We ran r2SCAN on tetragonal Ir-Rh-Pt compound IrRhPt10 (I4/mmm) and found that its volume of the unit cell is 361.6 Å³ and its number of formula units Z is 2.
We ran PBEsol on SnS2 (I-42d) and found that its volume of the unit cell (12 atoms) is 329.2 Å³.
When hexagonal niobium sulfide (NbS) (P-6m2) is calculated with r²SCAN+rVV10+SOC, the volume of the unit cell (2 atoms) is 31.03 Å³.
When monoclinic cadmium zinc sulfide (CdZnS2) (Cm) is calculated with Stillinger-Weber (force field), the volume of the unit cell is 354.7 Å³ and the number of formula units Z is 4.